Calculated properties

Zr2GeN4 in Cmce | r²SCAN | cell volume V 718.5 Å³ | number of atoms in the cell 56
InAlPAs in Pmm2 | r2SCAN+D4 | cell volume V 95.67 Å³ | number of formula units Z 1
MgGeO3 in R32 | DFT-LDA | cell volume V (hexagonal axes) 282.5 Å³ | number of formula units Z 6
HgCdSBr in Cmmm | HSEsol | cell volume V 856.6 Å³ | number of atoms in the cell 32
TiSiGeNbO8 in I-4m2 | MACE-MPA-0 (machine-learned potential) | cell volume V (24 atoms) 260.7 Å³ | volume per atom 10.86 Å³
Bi2PTe3I2Br in Cm | rev-vdW-DF2 | cell volume V (Z = 2) 634.1 Å³
Cd2Hg2SeS2Te in Pm | r²SCAN | cell volume V 230.4 Å³ | number of formula units Z 1 | volume per atom 28.80 Å³
Cd3SSeTe in P3m1 | Stillinger-Weber (force field) | cell volume V (Z = 1) 171.8 Å³ | volume per atom 28.63 Å³
Mn2NF in Pna21 | r²SCAN | cell volume V 219.5 Å³ | number of atoms in the cell 16
gamma-MoC in P-6m2 | r²SCAN | cell volume V (2 atoms) 20.67 Å³
TiTa2Tc in P4mm | r2SCAN+rVV10 | cell volume V (Z = 1) 65.84 Å³
SnBi2Se2Te2 in R3m | rVV10 | cell volume V (hexagonal axes, Z = 3) 684.8 Å³ | volume per atom 32.61 Å³
Cu12Al17 in I-43m | r²SCAN | cell volume V (Z = 2) 794.0 Å³
Nb in R-3m | GGA-PBEsol | cell volume V (hexagonal axes) 52.57 Å³ | number of atoms in the cell 3 | volume per atom 17.52 Å³
YSc3Te8 in C2 | PET-MAD-S 1.6 (machine-learned potential) | cell volume V 677.8 Å³ | number of formula units Z 2
SrAuIn2Ge in I4mm | SevenNet-l3i5 (machine-learned potential) | cell volume V (Z = 2) 255.3 Å³
Hg3IrF6 in P-31m | optB86b-vdW | cell volume V 162.9 Å³ | number of formula units Z 1
SiGe2P4 in P21/m | MACE-MPA-0 (machine-learned potential) | cell volume V (Z = 2) 316.1 Å³
NaSnSb in R3m | vdW-DF2 (remark: doubtful: it relaxed to a cell whose proportions differ from the given one's by over 8%) | cell volume V (hexagonal axes, 9 atoms) 319.5 Å³ | volume per atom 35.50 Å³
CaSc2I6 in P312 | r2SCAN+rVV10 | cell volume V 328.4 Å³ | number of formula units Z 1 | volume per atom 36.49 Å³
CsAuO in Cmcm | GGA-PBE | cell volume V (12 atoms) 394.8 Å³
Ba2Cu4Sb3As in P-4m2 | r²SCAN | cell volume V 227.6 Å³ | number of atoms in the cell 10
C14H10O2N4 in P-1 | r2SCAN+rVV10 | cell volume V (30 atoms) 281.7 Å³
Zn2ScInS4 in R-3m | r2SCAN+rVV10 | cell volume V (hexagonal axes) 509.0 Å³ | number of formula units Z 3